When GdCs3F6 in Ia-3 is calculated with HSE06, the calculated bandgap energy is 6.92 eV. When AlScZnS4 in Imma (at 300 K) is calculated with r2SCAN, the κ_L ∥ a (within one 100 nm grain) is 4.0 W/(m·K), the b-axis lattice thermal conductivity of a single 100 nm grain is 3.9 W/(m·K) and the c-axis lattice thermal conductivity of a single 100 nm grain is 3.6 W/(m·K). We ran r2SCAN on Zr2Ir3Ge in R-3m and found that its Zr-4d N(E_F) per eV per Zr atom is 0.58, its Ir-5d N(E_F) per eV per Ir atom is 0.33, its Ge-4s N(E_F) per eV per Ge atom is 0.042 and its Ge-4p N(E_F) per eV per Ge atom is 0.21. When Ga2MnNa2O6 in C2/m is calculated with r2SCAN+U, the principal EFG component V_zz at the Na site is -1.25 ×10²¹ V/m², the EFG asymmetry parameter η at the Na site is 0.05, the magnitude of C_Q(Na) is 3.13 MHz, the Na NQR frequency ν_NQR (highest line) is 1.57 MHz, the principal EFG component V_zz at the Mn site is 1.33 ×10²¹ V/m² and the EFG asymmetry parameter η at the Mn site is 0.95.